DFT results

Formula & Symmetry & Method & Result \\
\hline
tetragonal Ti2Li & I4/mmm, #139 & PET-OMat-S (machine-learned potential) & unit cell volume (Z = 2) 108.6 Å³ \\
monoclinic Ti2RuSi2 & C2/m, #12 & HSE06 & volume of the unit cell 144.9 Å³; number of atoms in the cell 10 \\
face-centered cubic titanium & - & AM05 & unit-cell volume (4 atoms) 66.99 Å³ \\
monoclinic InGaAlSb3 & Cm, #8 & HSE06 & cell volume 371.7 Å³; number of atoms in the cell 12; volume per atom 30.98 Å³ \\
tetragonal KTlS2 & I4/mcm, #140 & PET-OMAD-S (machine-learned potential) & unit cell volume 407.6 Å³; number of atoms in the cell 16 \\
chalcopyrite magnesium silicon arsenide & I-42d, #122 & r2SCAN & volume of the conventional unit cell (16 atoms) 374.2 Å³; volume per atom 23.39 Å³ \\
monoclinic Ni6CuAgSnPb11 & Pm, #6 & HISS & volume of the conventional unit cell 430.4 Å³; number of atoms in the cell 20 \\
Rb2Cd2PAs & P3m1 & PBEsol & cell volume V (6 atoms) 200.4 Å³; volume per atom 33.40 Å³ \\
triclinic C16H14Cl2N2 & P-1, #2 & r2SCAN+rVV10 & unit cell volume 665.7 Å³; number of atoms in the cell 68 \\
monoclinic SrCa4Ag2 & P21/m, #11 & r2SCAN & volume of the unit cell 482.7 Å³; number of atoms in the cell 14 \\
orthorhombic BST50 & Pmm2, #25 & SevenNet-0 (machine-learned potential) & conventional cell volume (10 atoms) 129.4 Å³ \\
Mg5Y & P4/mmm & PBEsol & volume of the unit cell (6 atoms) 142.6 Å³ \\